Simulation summary

With r²SCAN, we obtain for HoPS (No. 62) an average electron effective mass of 0.29 m₀.

With r²SCAN+rVV10, we obtain for LaIn$_{2}$Sb (No. 123) a reflectivity for light of wavelength 450 nm of 57 %, a reflectivity for light of wavelength 550 nm of 64 %, a reflectivity for light of wavelength 633 nm of 73 % and a reflectivity for light of wavelength 650 nm of 73 %.

With r²SCAN, we obtain for Ru₄CeB₄ (I4₁/acd, No. 142) a CIELAB lightness L* of 81, a colour parameter a* of 0.00, a b* value of 2 and a CIELAB chroma of 2.

With r²SCAN, we obtain for Ni2VGe (P21/m) a slope of ln(magnetic moment) vs. ln(volume) of 3.88 and a bulk modulus of 150 GPa.

Calculations on La$_{8}$Bi$_{3}$SbTe$_{4}$ (No. 166) with r²SCAN+rVV10 yield a La 5d partial density of states at the Fermi level per eV per La atom of 0.67, a La 4f partial density of states at the Fermi level per eV per La atom of 0.13, a Bi 6s partial density of states at the Fermi level per eV per Bi atom of 0.002, a Bi 6p partial density of states at the Fermi level per eV per Bi atom of 0.094, a Sb 5s partial density of states at the Fermi level per eV per Sb atom of 0.003 and a Sb 5p partial density of states at the Fermi level per eV per Sb atom of 0.076.

Calculations on AgNaSn2F6 (R3) with GGA-PBEsol yield an ε(0) of 12.2.

Calculations on interstitial H in Cu2ZnSnS4 (Pmn21) (in the growth that favours it most) with r²SCAN with HSE06 band edges yield a formation energy at the VBM for charge state +1 of 0.96 eV, a formation energy at the VBM for charge state 0 of 2.13 eV and a formation energy at the VBM for charge state -1 of 2.93 eV.

Calculations on Ra₂AsBr (R3̄m, No. 166) with r²SCAN+rVV10 shifted to the HSE06 gap yield a static refractive index n(0) of 2.36, a high-frequency dielectric constant of 5.55, a n(589 nm) of 2.78, an optical birefringence (λ → ∞) of 0.032, a birefringence at 589 nm of 0.178 and a direct optical absorption onset E$_{onset}$ at 1 μm⁻¹ of 1.86 eV.

With r²SCAN, we obtain for HfPd$_{7}$Ge$_{2}$ (No. 139) a shear elastic modulus of 61.6 GPa, a Young's modulus E of 165 GPa, a Poisson's ratio of 0.34, a ρ of 11 g/cm3, a bulk modulus of 169 GPa and a universal anisotropy factor A$_{U}$ of 0.31.

With r²SCAN, we obtain for Ca2MgCu3Ga4 (P-4m2) a shear elastic modulus of 29.6 GPa, a Young's modulus E of 77.7 GPa, a Poisson's ratio of 0.31, a ρ of 5.17 g/cm3, a bulk modulus of 68.9 GPa and a universal anisotropy factor A$_{U}$ of 0.52.

With r²SCAN, we obtain for Fe$_{3}$Zn (No. 65) a C$_{11}$ of 199 GPa, a C$_{12}$ of 143 GPa, a C$_{13}$ of 117 GPa, a C$_{22}$ of 300 GPa, a C$_{23}$ of 45.9 GPa and a C$_{33}$ of 280 GPa.

Calculations on SrFeP$_{2}$O$_{7}$ (No. 14) with HSE yield a high-frequency dielectric constant of 2.72, an index of refraction (n) of 1.65, a birefringence of 0.009, a sub-gap reflectivity R of 0.060 and an α$_{el}$ of 12.3 Å³ per formula unit.

Calculations on YbFe(PO$_{4}$)$_{2}$ (No. 12) with r²SCAN+U yield a m*$_{h}$,b of 1.8 m₀, a hole effective mass at 20° from the a axis of 2.2 m₀ and a hole effective mass at 20° from the normal to the ab plane of 4.6 m₀.

Calculations on AgAu2CoIn2 (P3m1) with TM (remark: doubtful: it includes the strain energy of another functional's geometry) yield an E$_{form}$ of 0.05 eV atom⁻¹.

With r²SCAN+rVV10, we obtain for C$_{14}$H$_{14}$O$_{2}$Se (No. 2) a calculated smallest direct band-gap energy E$_{g}$,dir of 2.87 eV.

With r²SCAN shifted to the HSE06 gap, we obtain for CuAl$_{5}$S$_{8}$ thiospinel a static refractive index n(0) of 2.43, a high-frequency dielectric constant of 5.93, a n(589 nm) of 2.55, a direct optical absorption onset E$_{onset}$ at 1 μm⁻¹ of 2.57 eV, a calculated blueshift of the absorption onset from the bandgap of 0.08 eV and a direct optical absorption onset E$_{onset}$ at 10 μm⁻¹ of 4.70 eV.

Calculations on Y$_{3}$BiO$_{6}$ (No. 148) with r²SCAN yield a C$_{15}$ of 1.9 GPa.

With OFR2, we obtain for IrPt$_{5}$Pd$_{4}$Si$_{5}$ (No. 5) (pair in the far arrangement) an electronic density of states near the Fermi level (within about 0.4 eV) of 0.331 states/eV per atom.

With r²SCAN, we obtain for PdAu$_{2}$Sb$_{4}$ (No. 12) a mean Bader basin volume V$_{Bader}$ of Pd of 18.6 Å³, a mean Bader basin volume V$_{Bader}$ of Au of 23.7 Å³ and a mean Bader basin volume V$_{Bader}$ of Sb of 24.9 Å³.

Calculations on ordered AlP$_{0.75}$As$_{0.25}$ (No. 38) with HSE yield a calculated energy gap of 2.04 eV.

Calculations on Ba$_{4}$RhAgZn$_{2}$ (No. 187) with r²SCAN+rVV10 yield a C$_{11}$ of 37.4 GPa, a C$_{12}$ of 23.6 GPa, a C$_{13}$ of 8.3 GPa, a C$_{33}$ of 23.1 GPa and a C$_{44}$ of 2.5 GPa.

With r²SCAN with HSE06 band edges, we obtain for a film of Y$_{3}$Au$_{2}$ on InGaP$_{2}$ (001) (remark: this method failed its lab check) an n-type SBH of 0.30 eV and a p-type SBH of 1.44 eV.

With r²SCAN, we obtain for Sr$_{2}$CaO$_{3}$ (No. 164) a K/G of 1.55, a P-wave velocity V$_{P}$ of 6.39 km/s, a transverse sound velocity of 3.76 km/s, a Debye velocity of 4.17 km/s, a T$_{D}$ of 492 K and a minimum lattice thermal conductivity of 1.2 W/(m K).

With HSE, we obtain for Li$_\text{Si}$ in gupeiite (Fe$_{3}$Si) (1 in every 8 substituted) (remark: doubtful) a total spin magnetic moment of the cell of 66.96 μB.